First-principles data

1. MgCdPd3Si [R3m]: MACE-MPA-0 (machine-learned potential) unit-cell volume (hexagonal axes) 297.1 Å³, number of formula units Z 3